First-principles data

[r²SCAN+rVV10] O4SbV (P21/m): density = 4.30 g/cm³, cohesive energy = 5.28 eV/atom [expt.: O4SbV (P42/mnm): density 5980 kg/m³]
[LDA] BrCaSi (P-3m1): density = 3.37 g/cm³, states at Fermi level = 0.23 per eV per atom
[r²SCAN+rVV10] CaCsSb (P63/mmc): density = 3.63 g/cm³, energy above competing phases = 236 meV/atom, cohesive energy = 2.72 eV/atom
[r2SCAN] AsCoMnZn (I41/amd): density = 7.32 g/cm³, cohesive energy = 3.24 eV/atom, states at Fermi level = 0.323 per eV per atom
[r²SCAN+rVV10] AgS2Y (I41md): density = 5.01 g/cm³, energy above competing phases = 20 meV/atom, cohesive energy = 4.97 eV/atom
[r²SCAN+U] CuNiO2 (C2/m): density = 6.65 g/cm³
[r²SCAN+rVV10] FLa2O2 (P4/nmm): density = 5.44 g/cm³, energy above competing phases = 28 meV/atom, cohesive energy = 6.75 eV/atom, states at Fermi level = 0.23 per eV per atom
[PBE] rhombohedral KIO3 (R3m): density = 3.73 g/cm³, energy above competing phases = 6 meV/atom, cohesive energy = 3.23 eV/atom [expt.: KIO3 (monoclinic): density 3.93 g/cm³ (305 K)]
[r²SCAN+rVV10] CsCuHfSe3 (Cmcm): density = 6.51 g/cm³, cohesive energy = 4.60 eV/atom
[r2SCAN] KSbO2 (C2/c): density = 4.26 g/cm³, energy above competing phases = -38 meV/atom, cohesive energy = 3.90 eV/atom
[r²SCAN+rVV10] LuWN3 (P212121): density = 11.49 g/cm³, energy above competing phases = 6 meV/atom, cohesive energy = 6.70 eV/atom
[r2SCAN] MgRhSn (F-43m): density = 6.79 g/cm³, energy above competing phases = 45 meV/atom, cohesive energy = 3.94 eV/atom, states at Fermi level = 0.54 per eV per atom
[vdW-DF3-opt2] AgBrI (P-1): density = 5.74 g/cm³, states at Fermi level = 0.592 per eV per atom
[r2SCAN] BaSeO4 (Pnma): density = 4.90 g/cm³, energy above competing phases = -149 meV/atom, cohesive energy = 4.53 eV/atom
[PBEsol] Li2O4Zn3 (P-4m2): density = 4.80 g/cm³
[r2SCAN] double perovskite La2MgO6Ti: density = 6.06 g/cm³, energy above competing phases = -29 meV/atom, cohesive energy = 6.70 eV/atom